Simulation summary

- In5Ag6Ca3 [Immm]: r2SCAN nearest neighbours (Ag–In) 2.78 Å, nearest neighbours (Ca–Ag) 3.20 Å
- AgCrF4 [Pmna]: r2SCAN+U nearest neighbours (Cr–F) 1.87 Å, nearest neighbours (Ag–F) 2.20 Å